DFT results

According to Boltzmann equation in the hybrid HSE06, Sr4BiO7 (strontium bismuth oxide) (P21) has an off-diagonal share of the lattice thermal conductivity at 300 K in an HSE06 BTE calculation of 28.00 % and a HSE06 average phonon linewidth-to-frequency ratio at 300 K of 4.8 %.

At the Boltzmann equation in the hybrid HSE06 level, VSO4 (Cmcm) shows an off-diagonal share of the lattice thermal conductivity at 300 K in an HSE06 BTE calculation of 2.04 % and an average fractional linewidth Γ/ω at T = 300 K from the HSE06 phonon BTE of 1.23 %.